* copper (Cu) [Im-3m, no. 229]: r²SCAN E_hull 35 meV atom⁻¹, cohesive energy 3.86 eV per atom, DOS at EF 0.30 per eV per atom, bare electronic specific heat coefficient γ 0.70 mJ/(mol K²), theoretical density 9.19 g/cm3 [experiment: Cu (Fm-3m): Sommerfeld coefficient = 0.69 mJ/(mol K²) (low-temperature specific heat), density = 8.93 g/cm³ (wire); Cu (fcc, Fm-3m): cohesive energy = 338 kJ/mol]
* CoNb2 [I4/mcm, no. 140]: PBEsol+DMFT at 600 K with a fixed double counting share of the density of states projected onto magnetic ions at the poorer gap edge in dynamical mean-field theory (0 if there is no gap or a wide band sets it) 0.00 %, electronic heat capacity coefficient by DMFT 7.02 mJ/(mol K²)
* BCuSe2 [C2/m, no. 12]: r²SCAN S_vib(50 K) 16.8 J/(mol K), S_vib(100 K) 44.8 J/(mol K), S_vib(200 K) 89.6 J/(mol K), S_vib(298 K) 121.6 J/(mol K), S_vib(600 K) 184.8 J/(mol K), S_vib(1000 K) 234.0 J/(mol K)
* O5SiV2 [Fddd, no. 70]: r²SCAN+U S_vib(50 K) 4.0 J/(mol K), S_vib(100 K) 22.4 J/(mol K), S_vib(200 K) 72.8 J/(mol K), S_vib(298 K) 120.8 J/(mol K), S_vib(600 K) 232.0 J/(mol K), S_vib(1000 K) 326.4 J/(mol K)
* MoPZr [P-62m, no. 189]: r²SCAN S_vib(50 K) 3.0 J/(mol K), S_vib(100 K) 17.1 J/(mol K), S_vib(200 K) 49.5 J/(mol K), S_vib(298 K) 74.4 J/(mol K), S_vib(600 K) 123.6 J/(mol K), S_vib(1000 K) 161.1 J/(mol K)
* non-crystalline copper-lanthanum-magnesium (64 at.% Cu, 23 at.% La and 13 at.% Mg): r²SCAN (remark: a learned potential made the glass) phonon contribution to the entropy at room temperature 4.85 k_B per atom, vibrational zero-point energy 24.6 meV atom⁻¹
* quadruple perovskite CdCu3Fe4O12: r²SCAN+U E_hull 74 meV atom⁻¹, DOS at EF 0.09 per eV per atom, bare electronic specific heat coefficient γ 4.4 mJ/(mol K²), theoretical density 6.02 g/cm3
* C2Sc4SiSn [P-6m2, no. 187]: r²SCAN E_hull 76 meV atom⁻¹, cohesive energy 5.62 eV per atom, DOS at EF 0.20 per eV per atom, bare electronic specific heat coefficient γ 3.84 mJ/(mol K²), theoretical density 4.20 g/cm3, formation energy per atom including spin-orbit coupling -0.711 eV per atom
* CuLa2Sn6 [Amm2, no. 38]: r²SCAN E_hull 0.0 meV atom⁻¹, cohesive energy 4.01 eV per atom, DOS at EF 0.25 per eV per atom, bare electronic specific heat coefficient γ 5.22 mJ/(mol K²), theoretical density 7.18 g/cm3, formation energy per atom including spin-orbit coupling -0.527 eV per atom
* AgMnIn4S8 [R3m]: r²SCAN heat capacity at constant volume (50 K) 98 J/(mol K), heat capacity at constant volume (100 K) 203 J/(mol K), heat capacity at constant volume (200 K) 295 J/(mol K), heat capacity at constant volume (298 K) 322 J/(mol K), heat capacity at constant volume (600 K) 342 J/(mol K), heat capacity at constant volume (1000 K) 347 J/(mol K)
* CaLaTe2 [P6_3/mmc, no. 194]: r²SCAN+rVV10 E_hull 44 meV atom⁻¹, cohesive energy 4.70 eV per atom, DOS at EF 0.12 per eV per atom, bare electronic specific heat coefficient γ 1.12 mJ/(mol K²), theoretical density 5.48 g/cm3, formation energy per atom including spin-orbit coupling -1.833 eV per atom
* indium orthovanadate (InVO4) [Pnc2, no. 30]: r²SCAN S_vib(50 K) 6.0 J/(mol K), S_vib(100 K) 25.2 J/(mol K), S_vib(200 K) 69.6 J/(mol K), S_vib(298 K) 109.2 J/(mol K), S_vib(600 K) 196.8 J/(mol K), S_vib(1000 K) 268.8 J/(mol K)
* Al3PtTi2 [Cmmm, no. 65]: PBEsol+DMFT coefficient of the T-linear term in the electronic heat capacity 12.984 mJ/(mol K²)
* Sr4Ca3Sn3N2 [Cmmm]: r²SCAN E_hull 2 meV atom⁻¹, cohesive energy 3.60 eV per atom, DOS at EF 0.07 per eV per atom, bare electronic specific heat coefficient γ 1.9 mJ/(mol K²), theoretical density 4.40 g/cm3, formation energy per atom including spin-orbit coupling -0.871 eV per atom
* L12 trititanium aluminide (Ti3Al): PBEsol+DMFT coefficient of the T-linear term in the electronic heat capacity 11.980 mJ/(mol K²)
* wurtzite zinc monoselenide (ZnSe) [P6_3mc, no. 186], under an applied pressure of 3 GPa: PET-OMAD-S (machine-learned potential) S(298.15 K) 71.52 J/(mol K) [experiment: ZnSe (cubic, F-43m) at ambient pressure: standard entropy = 71.1 J/(mol K) (298 K)]